{"compound": "Cl6InNaU", "space_group": "P-31c", "method": "r2SCAN+U", "mean Bader charge on sodium atoms [e]": 0.89, "mean Bader charge on indium atoms [e]": 0.86, "mean Bader charge on uranium atoms [e]": 2.44, "mean Bader charge on chlorine atoms [e]": -0.70}
{"compound": "Ca8MgN4", "space_group": "I4/m", "method": "r2SCAN", "mean Bader charge on calcium atoms [e]": 1.31, "mean Bader charge on magnesium atoms [e]": -1.83, "mean Bader charge on nitrogen atoms [e]": -2.10}
{"compound": "IrLaZn11", "space_group": "C2/m", "method": "r2SCAN", "mean Bader charge on lanthanum atoms [e]": 1.43, "mean Bader charge on iridium atoms [e]": -1.25, "mean Bader charge on zinc atoms [e]": -0.02}
{"compound": "Sc5GaSi2", "space_group": "I4/mcm", "method": "r2SCAN", "mean Bader charge on scandium atoms [e]": 1.36, "mean Bader charge on gallium atoms [e]": -2.55, "mean Bader charge on silicon atoms [e]": -2.07}